Task: estimate the r2SCAN+rVV10 result for C₈H₆Cl₃NO in Pc.
Answer: nearest neighbours (H–N) 1.02 Å, nearest neighbours (C–H) 1.08 Å, nearest neighbours (C–O) 1.23 Å, nearest neighbours (C–C) 1.39 Å and nearest neighbours (C–Cl) 1.72 Å